Calculated properties

HfPtCu (P4/nmm); r²SCAN; cell volume (6 atoms): 99.48 Å³
Mg2LuSbO6 (C2/m); MACE-MPA-0 (machine-learned potential); unit cell volume (Z = 2): 239.9 Å³
Sr4Hf3O10 (I4/mmm); r²SCAN; cell volume (34 atoms): 492.3 Å³; volume per atom: 14.48 Å³
SrYAgSe2S (Cmcm); r²SCAN; unit-cell volume: 591.1 Å³; number of atoms in the cell: 24; volume per atom: 24.63 Å³
Bi2Ti2O7 (P21); r2SCAN+U; volume of the conventional unit cell (44 atoms): 564.5 Å³
CsGdCdSe3 (Cmcm); GGA-PBE; volume of the conventional unit cell (24 atoms): 802.1 Å³; volume per atom: 33.42 Å³
gallium(II) chloride (GaCl2) (Pnna); r2SCAN+rVV10; unit cell volume (24 atoms): 630.2 Å³
tetragonal CsAuBr3 perovskite (I4/mmm); HSE; unit cell volume: 742.2 Å³; number of formula units Z: 4
BaAg2TiSe4 (I222); GGA-PBE; unit-cell volume: 452.4 Å³; number of atoms in the cell: 16
bismuth nickelate (BiNiO3) (R3c); GGA-PBEsol; unit cell volume (hexagonal axes): 333.1 Å³; number of atoms in the cell: 30
Zr3Ti3WN7 (Cm); GGA-PBE; conventional cell volume: 303.0 Å³; number of atoms in the cell: 28
Cr4HfTe5 (P-6m2); r²SCAN; unit cell volume: 238.0 Å³; number of atoms in the cell: 10; volume per atom: 23.80 Å³
YBi2S4Cl (C2/m); r2SCAN+rVV10; unit cell volume (Z = 2): 386.7 Å³
CrPt2Pd (P4/mmm); GGA-PBEsol; volume of the unit cell (4 atoms): 57.11 Å³
NaMnCrCl6 (P-31c); GGA-PBE; unit cell volume: 398.3 Å³; number of atoms in the cell: 18
titanium orthosilicate (TiSiO4) (C2); GGA-PBEsol; conventional cell volume: 493.6 Å³; number of atoms in the cell: 24